Compound	Symmetry	Theory	Result
D023 Al3Hf	-	DFT-r2SCAN	interband part of Im ε(ω) at a photon energy of 3 eV 18; interband part of Im ε(ω) at a photon energy of 5 eV 12
ScSn	Pnma	DFT-r2SCAN	interband part of Im ε(ω) at a photon energy of 0.5 eV 26; interband part of Im ε(ω) at a photon energy of 0.75 eV 42; interband part of Im ε(ω) at a photon energy of 1 eV 22; interband part of Im ε(ω) at a photon energy of 1.25 eV 14; interband part of Im ε(ω) at a photon energy of 1.5 eV 16; interband part of Im ε(ω) at a photon energy of 2 eV 17
Y2Rh4ZnGa3	P-4m2	DFT-r2SCAN	interband part of Im ε(ω) at a photon energy of 3 eV 11; interband part of Im ε(ω) at a photon energy of 5 eV 5.8
Sr2AuAl4Si3	P-4m2	DFT-r2SCAN	interband part of Im ε(ω) at a photon energy of 3 eV 17; interband part of Im ε(ω) at a photon energy of 5 eV 6.4
GePd6Pt2	P-1	DFT-r2SCAN	interband part of Im ε(ω) at a photon energy of 3 eV 11; interband part of Im ε(ω) at a photon energy of 5 eV 5.9
P3SZr4	R-3m	DFT-r2SCAN	interband part of Im ε(ω) at a photon energy of 0.5 eV 44; interband part of Im ε(ω) at a photon energy of 0.75 eV 26; interband part of Im ε(ω) at a photon energy of 1 eV 22; interband part of Im ε(ω) at a photon energy of 1.25 eV 25; interband part of Im ε(ω) at a photon energy of 1.5 eV 26; interband part of Im ε(ω) at a photon energy of 2 eV 10
CuHf6Pd	I4/mmm	DFT-r2SCAN	interband part of Im ε(ω) at a photon energy of 3 eV 12; interband part of Im ε(ω) at a photon energy of 5 eV 9.1
IrScSi2	Pnma	DFT-r2SCAN	interband part of Im ε(ω) at a photon energy of 0.5 eV 21; interband part of Im ε(ω) at a photon energy of 0.75 eV 15; interband part of Im ε(ω) at a photon energy of 1 eV 17; interband part of Im ε(ω) at a photon energy of 1.25 eV 15; interband part of Im ε(ω) at a photon energy of 1.5 eV 13; interband part of Im ε(ω) at a photon energy of 2 eV 17